HSE run on cubic Ta-W compound Ta₃W₅ (space group Im3̄m) finished: volume of the conventional unit cell (Z = 2) = 263.4 Å³
GGA-PBEsol run on rock-salt niobium(IV) carbide (space group Fm3̄m) finished: cell volume (Z = 4) = 88.11 Å³